We ran PBEsol on A15 Nb3Pb and found that its frequency of the highest optical mode at Γ in the computed cell is 189.7 cm^-1.
We ran r²SCAN on LiPN2 (space group I-42d) (+1% uniaxial strain along [100]) and found that its electron effective mass m* is 0.45 mₑ.
We ran r²SCAN on F4 Rb1 Sc1 (space group No. 123) and found that its formation enthalpy is -3.85 eV/atom.
We ran r2SCAN+rVV10 on B2 Cl9 Li3 (space group No. 4) and found that its average volume per atom is 21.4 Å3/atom.